compound & symmetry & case & theory & remark & result \\
\hline
bismuth indium oxide Bi3InO7 & C2221, No. 20 & CB electrons & r²SCAN + spin-orbit coupling & The undoped crystal's own electrons and holes change the coefficient by 10 μV/K or more up to 10¹⁹ per cm³ at 300 K, up to 10²⁰ at 600 K and up to 10²¹ at 900 K, and the second set's often at heavier doping and lower temperature too. Those values hang on the gap, and on giving electrons and holes the same relaxation time. r2SCAN usually makes a gap too narrow. HSE06 gives these bands a gap of 0.39 eV & S (300 K, doping 1e+18 cm⁻³) -217 uV/K; S (300 K, doping 1e+19 cm⁻³) -421 uV/K; S (300 K, doping 1e+20 cm⁻³) -294 uV/K; S (300 K, doping 1e+21 cm⁻³) -108 uV/K \\
NH4In(HPO3)2 & P63mc, No. 186 & CB electrons & HSE06 + spin-orbit coupling & - & S (300 K, doping 1e+18 cm⁻³) -458 uV/K; S (300 K, doping 1e+19 cm⁻³) -264 uV/K; S (300 K, doping 1e+20 cm⁻³) -105 uV/K; S (300 K, doping 1e+21 cm⁻³) -25 uV/K \\
Al2CO & R-3m, No. 166 & CB electrons & HSE06 + spin-orbit coupling & - & S (300 K, doping 1e+18 cm⁻³) -347 uV/K; S (300 K, doping 1e+19 cm⁻³) -163 uV/K; S (300 K, doping 1e+20 cm⁻³) -45 uV/K \\
lithium germanide Li7Ge2 & Cmmm, No. 65 & CB electrons & r²SCAN + spin-orbit coupling & The undoped crystal's own electrons and holes change the coefficient by 10 μV/K or more up to 10²¹ per cm³ at 300 K, up to 10²¹ at 600 K and up to 10²¹ at 900 K, and the second set's often at heavier doping and lower temperature too. Those values hang on the overlap, and on giving electrons and holes the same relaxation time. r2SCAN can close a real gap. HSE06 gives these bands no gap & S (300 K, doping 1e+18 cm⁻³) -5 uV/K; S (300 K, doping 1e+19 cm⁻³) -5 uV/K; S (300 K, doping 1e+20 cm⁻³) -5 uV/K; S (300 K, doping 1e+21 cm⁻³) -4 uV/K \\
rock-salt InN & Fm-3m & electrons & HSE06 + spin-orbit coupling & - & S (300 K, doping 1e+18 cm⁻³) -210 uV/K; S (300 K, doping 1e+19 cm⁻³) -68 uV/K \\
thallium praseodymium telluride TlPrTe2 & R-3m, No. 166 & free holes & DFT-HSE06 & - & S (300 K, doping 1e+18 cm⁻³) 288 uV/K; S (300 K, doping 1e+19 cm⁻³) 118 uV/K; S (300 K, doping 1e+20 cm⁻³) 35 uV/K \\
titanium sulfide TiS3 & P21/m, No. 11 & CB electrons & r²SCAN + spin-orbit coupling & The undoped crystal's own electrons and holes change the coefficient by 10 μV/K or more up to 10¹⁹ per cm³ at 600 K and up to 10¹⁹ at 900 K, and the second set's often at heavier doping and lower temperature too. Those values, of which some even have their sign reversed, hang on the gap, and on giving electrons and holes the same relaxation time. r2SCAN usually makes a gap too narrow. HSE06 gives these bands a gap of 1.08 eV & S (300 K, doping 1e+18 cm⁻³) -518 uV/K; S (300 K, doping 1e+19 cm⁻³) -322 uV/K; S (300 K, doping 1e+20 cm⁻³) -143 uV/K; S (300 K, doping 1e+21 cm⁻³) -39 uV/K \\
monoclinic BaBiO3 & C2/m, No. 12 & CB electrons & r²SCAN + spin-orbit coupling & The undoped crystal's own electrons and holes change the coefficient by 10 μV/K or more up to 10¹⁸ per cm³ at 300 K, up to 10¹⁹ at 600 K and up to 10²⁰ at 900 K, and the second set's often at heavier doping and lower temperature too. Those values hang on the gap, and on giving electrons and holes the same relaxation time. r2SCAN usually makes a gap too narrow. HSE06 gives these bands a gap of 0.59 eV & S (300 K, doping 1e+18 cm⁻³) -319 uV/K; S (300 K, doping 1e+19 cm⁻³) -190 uV/K; S (300 K, doping 1e+20 cm⁻³) -70 uV/K \\